Calculated properties

* LaMoFe11 (#44): r²SCAN unit cell volume (Z = 2) 360.9 Å³
* KCuTe (#194): BEEF-vdW unit cell volume (Z = 2) 183.0 Å³
* ordered AlTe0.375Se0.25S0.375 (#99): SevenNet-0 (machine-learned potential) (remark: doubtful: it relaxed to a cell whose proportions differ from the given one's by over 8%) unit cell volume (16 atoms) 419.3 Å³
* L12 LaTl3: GGA-PBE unit cell volume 117.8 Å³, number of atoms in the cell 4